Computed values

tetragonal ordered Hg0.25Cd0.75Te in I-42m, tetragonal by MPB, on r2SCAN with the gap of HSE06 → minimum pitch between two waveguides at 1550 nm 1259 nm